Calculated properties

With r2SCAN+U, we obtain for MnVCl$_4$ in Imma a density-of-states mass of conduction electrons of 4.3 mₑ, an effective conduction band density of states (300 K) of 2.2e+20 per cm³, a CB1–CB2 separation within the CBM spin channel of 0.12 eV, a hole eff. mass of 14 mₑ, a density of states effective mass of holes of 19 mₑ and a N$_v$ at 300 K of 2.1e+21 per cm³.